Calculated properties

Task: estimate the HSE06 result for Sr₂AsCl [R3̄m, rhombohedral].
Answer: calculated band-gap energy 2.1 eV

Q: What does r2SCAN give for Ti₃Fe₄Ge₂Si₂ [Immm, orthorhombic]?
A: The calculated band-gap energy is 0.0 eV.

Task: estimate the r2SCAN result for NaO₃ [Imm2, orthorhombic].
Answer: calculated band-gap energy 1.7 eV

Task: estimate the r2SCAN result for Gd4Zn5Ge6 [Cmc21].
Answer: calculated band-gap energy 0.0 eV

Q: What does HSE06 give for wurtzite CdSe [P6₃mc, hexagonal]?
A: The calculated band-gap energy is 1.6 eV.
As measured, CdSe (P63mc) has a band gap of 1.8 eV (295 K).

Task: estimate the HSE06 result for CsMgSbTe₃ [Cmc2₁, orthorhombic].
Answer: calculated band-gap energy 1.0 eV

Task: estimate the r2SCAN result for BaRhCoP2 [I-4m2].
Answer: calculated band-gap energy 0.0 eV

Task: estimate the HISS result for NbPtSTe₃ [P3m1, trigonal].
Answer: calculated band-gap energy 0.0 eV

Q: What does HSE06 give for Rb₆BaCl₈ [Fm3̄m, cubic]?
A: The calculated band-gap energy is 6.5 eV.

Task: estimate the HSE06 result for MgLa₃Ru [Pm3̄m, cubic].
Answer: calculated band-gap energy 0.0 eV

Q: What does HSE06 give for K₂Te₂ [P6̄2m, hexagonal]?
A: The calculated band-gap energy is 1.0 eV.

Q: What does HSE06 give for YNi₂ [Fd3̄m, cubic]?
A: The calculated band-gap energy is 0.0 eV.

Task: estimate the HSE06 result for SiB₂O₅ [C2, monoclinic].
Answer: calculated band-gap energy 8.4 eV

Q: What does r2SCAN give for La₂Pt₅Cu₅ [Pmmm, orthorhombic]?
A: The calculated band-gap energy is 0.0 eV.

Task: estimate the GW (G0W0@HSE06) result for Ca₂Bi₂SbPO₈ [Cm, monoclinic].
Answer: calculated band-gap energy 3.8 eV

Task: estimate the HSE06 result for Tl₂SrO₂ [R3̄m, rhombohedral].
Answer: calculated band-gap energy 2.4 eV

Q: What does HSE06 give for CaPH [P21/m]?
A: The calculated band-gap energy is 1.3 eV.

Task: estimate the HSE03 result for Ti₆Y₂N [P3̄m1, trigonal] (lattice fixed to that of Ti₆In₂N).
Answer: calculated band-gap energy 0.0 eV

Q: What does HSE06 give for PtIr₂Si₂ [P3̄m1, trigonal]?
A: The calculated band-gap energy is 0.0 eV.

Task: estimate the r2SCAN result for Ba₅Ta₄O₁₅ [P3̄m1, trigonal].
Answer: calculated band-gap energy 3.6 eV
In experiments on Ba5Ta4O15 (P-3m1), the band gap is 4.06 eV (undoped).

Task: estimate the HSE06 result for ScFeBC [P4/nmm, tetragonal].
Answer: calculated band-gap energy 0.0 eV

Task: estimate the HSE06 result for V₃Mo₃Ge₂Si [P6̄2m, hexagonal].
Answer: calculated band-gap energy 0.0 eV

Task: estimate the HSE06 result for TlSrSCl [R3m, rhombohedral].
Answer: calculated band-gap energy 3.5 eV

Task: estimate the LDA result for η2-AlCu (+2.25% biaxial (001) strain at constant perpendicular cell length).
Answer: calculated band-gap energy 0.0 eV
When unstrained AlCu (C2/m) is measured, the band gap is 0 eV (metallic, no gap).

Q: What does HSE06 give for TiNiAl [P6₃/mmc, hexagonal]?
A: The calculated band-gap energy is 0.0 eV.

Task: estimate the G0W0 with spin-orbit coupling result for ZnPtS₂ [P4₂/mmc, tetragonal].
Answer: calculated band-gap energy 1.7 eV

Q: What does HSE06 give for CsBr2 [I4/mmm]?
A: The calculated band-gap energy is 2.6 eV.

Q: What does HSE06 give for Ni₂Se [Cmcm, orthorhombic]?
A: The calculated band-gap energy is 0.0 eV.

Q: What does HSE06 give for LaAuSnTe₃ [P2₁/m, monoclinic]?
A: The calculated band-gap energy is 0.8 eV.

Task: estimate the DD-RSH-CAM result for Al₂BP₃ [P3m1, trigonal].
Answer: calculated band-gap energy 1.8 eV

Task: estimate the r2SCAN result for YNi₄Si₆ [I4̄2m, tetragonal] (lattice fixed to that of YRu₄Si₆).
Answer: calculated band-gap energy 0.0 eV

Task: estimate the HSE06 result for BaGeP [P2₁/m, monoclinic].
Answer: calculated band-gap energy 0.0 eV